Simulation summary

r2SCAN+D4 predicts that monoclinic silver carbonate has a unit cell volume (12 atoms) of 146.5 Å³.
N12 predicts that BeCu3S4 (P-43m) has a unit-cell volume of 129.1 Å³ and a number of formula units Z of 1.